{"compound": "rhombohedral Ta2V3Re", "space_group": "R-3m, rhombohedral", "method": "MS-PBEl", "cell volume V (hexagonal axes, 18 atoms) [Å³]": 273.2, "volume per atom [Å³]": 15.18}
{"compound": "orthorhombic CdHg2Te3", "space_group": "Imm2, orthorhombic", "method": "Stillinger-Weber (force field)", "volume of the conventional unit cell [Å³]": 405.5, "number of formula units Z": 2}